Simulation summary

| crystal | space group | method | result |
|---|---|---|---|
| monoclinic PdSnSe3 | P21/m, monoclinic | r2SCAN+D3(BJ)-ATM | volume of the unit cell (Z = 2) 231.8 Å³ |
| cubic VMn3 | Pm-3m, cubic | DFT (PBEsol) | unit-cell volume 44.04 Å³; number of atoms in the cell 4; volume per atom 11.01 Å³ |
| La3Ag3Sb4 | I-43d | r2SCAN meta-GGA | unit cell volume 1072 Å³; number of atoms in the cell 40; volume per atom 26.79 Å³ |
| K2Na2MgZn3P4 | Fmm2 | MACE-MPA-0 (machine-learned potential) | unit-cell volume 1059 Å³; number of formula units Z 4; volume per atom 22.07 Å³ |
| orthorhombic MgGaSbSe | Pmn21, orthorhombic | r2SCAN+rVV10 | conventional cell volume (8 atoms) 220.6 Å³ |
| wurtzite MnO | - | PBE+U | unit-cell volume 55.80 Å³; number of formula units Z 2 |
| Fe3Al4 | I4/mmm | DFT (PBEsol) | cell volume V (14 atoms) 173.5 Å³; volume per atom 12.40 Å³ |
| orthorhombic AlIn3O4 | Amm2, orthorhombic | SG4 | unit cell volume 267.7 Å³; number of formula units Z 2 |
| orthorhombic NbRu2 | Immm, orthorhombic | DFT (PBEsol) | unit cell volume 88.68 Å³; number of formula units Z 2; volume per atom 14.78 Å³ |
| orthorhombic Mo2RhNi | Pmmn, orthorhombic | MACE-MPA-0 (machine-learned potential) | unit cell volume 112.5 Å³; number of formula units Z 2; volume per atom 14.06 Å³ |
| monoclinic Lu2SiO5 | P21/c, monoclinic | PET-OMat-S (machine-learned potential) | unit-cell volume (Z = 4) 395.1 Å³ |
| TaW2Mo3 | Cmm2 | EAM (force field) | volume of the conventional unit cell 192.5 Å³; number of atoms in the cell 12; volume per atom 16.04 Å³ |
| hexagonal Li2Ag2SeTe | P-6m2, hexagonal | PET-OMAD-S (machine-learned potential) | cell volume V 121.0 Å³; number of formula units Z 1 |
| orthorhombic Zr5In2Ge2 | Cmce, orthorhombic | r2SCAN meta-GGA | cell volume (36 atoms) 771.8 Å³ |
| trigonal Li2MgO2 | P-3m1, trigonal | r2SCAN+rVV10 | cell volume V (Z = 1) 41.80 Å³; volume per atom 8.360 Å³ |
| NiAs-type RhBi | P63/mmc | DFT-LDA | unit cell volume (4 atoms) 80.76 Å³ |
| Lu5Se4 | R-3m | r2SCAN meta-GGA | unit cell volume (hexagonal axes) 630.7 Å³; number of formula units Z 3; volume per atom 23.36 Å³ |
| SnCl3 | C2/m | PET-OMAD-S+D3(BJ) (machine-learned potential) | conventional cell volume (16 atoms) 507.2 Å³ |
| monoclinic Sr2ScPaO6 | P21/c, monoclinic | r2SCAN meta-GGA | unit cell volume (Z = 2) 291.2 Å³ |
| monoclinic ZrWMoN2 | Cc, monoclinic | MACE-MPA-0 (machine-learned potential) | unit cell volume 245.3 Å³; number of formula units Z 4 |
| orthorhombic Cd2MgZnS2Se2 | Fmm2, orthorhombic | PBE+U | unit cell volume 817.5 Å³; number of formula units Z 4 |
| monoclinic PtVMoSe6 | Cm, monoclinic | r2SCAN+rVV10 | unit cell volume (Z = 2) 366.8 Å³; volume per atom 20.38 Å³ |
| orthorhombic Ti4NiSi4 | Pnma, orthorhombic | r2SCAN meta-GGA | volume of the unit cell 1005 Å³; number of formula units Z 8 |
| rhombohedral TiNbCN | R3m, rhombohedral | r2SCAN meta-GGA | cell volume (hexagonal axes) 125.2 Å³; number of atoms in the cell 12 |